Crystal, Symmetry, Case, Theory, Remark, Surface energy γ [J/m²], experiment
CaAg2IrF8, "P2/m, No. 10", "(010) surface, a half-occupied layer of CaF2 termination above Ag", r2SCAN, -, 0.47, -
A15 Nb3Ge, -, (110) surface, r2SCAN, -, 2.05, -
AuCu3-type ScIn3, Pm-3m, (110) surface, r2SCAN, -, 0.76, -
CaTi2Ir2, "I4/mmm, No. 139", "(100) surface, t_film = 6.3 Å", HSE06, doubtful: it includes the strain energy of another functional's geometry, 1.77, -
Zn9Be2Mn2As2Te10, "P42/nmc, No. 137", (103) surface, r2SCAN+rVV10, perhaps lowered by a distortion, 0.61, -
Heusler Co2VGa, -, "(100) surface, a half-occupied layer of Co termination above VGa", r2SCAN, -, 3.00, -
YSnF7, "P21/c, No. 14", "(001) surface, F termination above F, F (out of SnF), Sn (out of SnF) and 2 F", r2SCAN, -, 0.74, -
27R-SiC, "R3m, No. 160", (01-12) surface, r2SCAN+rVV10, may be polar, 3.51, SiC (phase not stated): mean surface energy 2.8 J/m² (ceramic)
glaserite-type Rb3NaRu2O8, -, (01-11) surface, r2SCAN, -, 0.30, -
Rb2N2Cl, "C2/m, No. 12", (111) surface, r2SCAN+rVV10, -, 0.19, -
AuZn2Ga, "P4/mmm, No. 123", "(110) surface, t_film = 7.4 Å", PET-MAD-S 1.6 (machine-learned potential), -, 0.47, -
YPSe3S, P-1, "(011) surface, ending in Se over S", r2SCAN+rVV10, -, 0.30, -
alpha-quartz BeF2, P3121, (20-21) surface, r2SCAN+rVV10, -, 0.93, -
Rh2InGa, P4/mmm, (103) surface, PBEsol, -, 1.54, -
ZrBi, P213, "(001) surface, 5.8 Å film", LDA, doubtful: it includes the strain energy of another functional's geometry, 0.67, -
VCoNi2Si5, "Imm2, No. 44", "(010) surface, t_film = 5.7 Å", PBEsol, -, 2.01, -
Ta2Sn, "I4/mmm, No. 139", (001) surface, r2SCAN+rVV10, -, 2.19, -
Ta5Mo2, "C2/m, No. 12", "(001) surface, t_film = 14.3 Å", PET-OMat-S (machine-learned potential), -, 2.83, -
Ni6IrZn3Ga2, "Pmmm, No. 47", "(010) surface, spin-unpolarized", r2SCAN, -, 2.01, -
CoNi2, "Immm, No. 71", "(001) surface, Ni termination above Co", r2SCAN, -, 2.56, -
PtPd5GeSi2, "Amm2, No. 38", "(010) surface, t_film = 22.3 Å", SevenNet-l3i5 (machine-learned potential), -, 1.22, -
Mn2Ni8Ga3Al2Si, "R-3m, No. 166", (11-20) surface, r2SCAN, -, 1.58, -
SrP15, "P-1, No. 2", "(1-13) surface, 3 P termination above a half-occupied layer of P, 2 P, P, 3 P, a half-occupied layer of P and Sr", r2SCAN+rVV10, -, 0.27, -
Y12Ni6Cd, "Im-3, No. 204", (310) surface, r2SCAN, -, 1.21, -